DFT results

R-3m RbLuO2(10-11) on R-3 TiNb3O6(10-11) / r2SCAN+rVV10 / work of separation: 2.26 J/m² / shortest distance across: 1.82 Å / interface dipole: -3.75 eV
I4/mmm WSi2(001) on P213 OsSi(100) / r2SCAN+rVV10 (remark: this method failed a lab check: work of separation) / work of separation: 4.38 J/m²
orthorhombic OsAs$_{2}$(010)/rhombohedral InSe(0001) junction / r2SCAN+rVV10 / work of separation: 0.268 J/m² / shortest distance across: 3.28 Å / interface dipole: 0.0690 eV
cubic ScSb(100)/cubic AlP(110) junction / r2SCAN+rVV10 (remark: this method failed a lab check: work of separation) / work of separation: 0.64 J/m²